## Ta3NbW2 in P4/mmm
r2SCAN results
remark: metallic, and in good metals electrons carry most of the heat
electronic thermal conductivity by Wiedemann Franz at 300 K: 53 W/(m K)
bulk over shear modulus: 3.79
longitudinal sound speed: 4.36 km/s
transverse sound speed: 1.92 km/s
mean sound speed: 2.17 km/s
Debye temperature: 250 K
minimum lattice thermal conductivity: 0.68 W/(m K)